Computed values

## MnO7V2(001) surface [#4]
r²SCAN+U results
adsorption energy of H2O on a metal or metalloid ion: -1.35 eV
adsorption energy of NH3 on a metal or metalloid ion: -1.96 eV
adsorption energy of H2O on a metal or metalloid ion less that of NH3: 0.61 eV